DFT results

formula  space group  method  remark  magnetic moment per formula unit [μB]
Al3Co4  I4/mmm, no. 139  DFT (r2SCAN)  another spin order may be lower  5.77
CsCu2NbS2Se2  Cc, no. 9  r2SCAN+rVV10  -  0.00
CoMgO2  P4/mmm, no. 123  DFT (r2SCAN)  not the ground state  2.79
D022 Pt3V  -  DFT (PBE)  -  0.00